Compound  Space group  System  Method  Remark  Average electron effective mass [m_e]
Au<sub>6</sub>Cs<sub>4</sub>S<sub>5</sub>  P31m  -  r²SCAN+rVV10  -  0.72
AlInO<sub>6</sub>Si<sub>2</sub>  P312  -  HSE03  -  0.52
FeNa<sub>2</sub>O<sub>4</sub>Sn  P2/m  -  r²SCAN+U  -  0.43
Cu2NiO2  C2/c  -  r²SCAN  -  1.50
NpO<sub>8</sub>Rb<sub>3</sub>Y<sub>3</sub>  R-3m  -  r²SCAN  -  14.00
TlSbSeS  P-1  -  r²SCAN+rVV10  -  0.34
Br<sub>2</sub>PdS<sub>6</sub>  P-1  under uniaxial strain of +0.5% in the [001] direction  LDA  -  1.06
Sr2ZnN2  I4/mmm  -  r²SCAN  -  0.41
BiIrSe  P2<sub>1</sub>3  -  r²SCAN  -  0.31
sodium hexafluorobismuthate  R-3  -  r²SCAN  -  1.40
C<sub>10</sub>H<sub>8</sub>Cl<sub>2</sub>CuI<sub>2</sub>N<sub>2</sub>  P-1  uniaxially strained by +1.5% along [100], zero transverse strain  HSE06+D3(BJ)  doubtful  2.84
AsBrCs<sub>4</sub>  C2/c  -  r²SCAN+rVV10  -  0.27
Ruddlesden–Popper Cd<sub>2</sub>F<sub>7</sub>K<sub>3</sub>  -  -  r²SCAN  -  0.54
AsFO<sub>3</sub>S  P2<sub>1</sub>/m  -  LDA  -  0.79
Br<sub>3</sub>Cl<sub>3</sub>Cs<sub>2</sub>Te  Cm  -  HSE06  -  0.59
ClH<sub>2</sub>I<sub>3</sub>La<sub>2</sub>  P3m1  -  r²SCAN+D3(BJ)  -  1.29
In<sub>3</sub>LaSe<sub>6</sub>Y<sub>2</sub>  C2/m  -  r²SCAN  doubtful  0.85
HfLi<sub>2</sub>Se<sub>3</sub>  C2/m  -  r²SCAN  -  0.56
H<sub>6</sub>Na<sub>3</sub>Rh  Pnma  -  r²SCAN  -  0.63
La3BiS6  Cmc21  -  r²SCAN+rVV10  -  1.10
AlFr<sub>2</sub>H<sub>6</sub>Na  Fm-3m  -  r²SCAN  -  0.38
BaO<sub>7</sub>P<sub>2</sub>Pb  Pnma  -  r²SCAN  -  2.10
Ga<sub>5</sub>InSe<sub>6</sub>  Cm  -  r²SCAN+D3(BJ)  -  0.21
Ba<sub>2</sub>H<sub>3</sub>N<sub>3</sub>Sr<sub>4</sub>  C2/m  biaxial ε<sub>∥</sub> = +1.5%, (010) plane  r²SCAN  -  0.60